Computed values

At the rev-vdW-DF2 level, ScBi5Ga2O2 (space group No. 139) (remark: doubtful: it includes the strain energy of another functional's geometry) shows an energy of mixing from Sc3GaO and Bi3GaO in the Pm-3m structure of -68.57 meV/atom.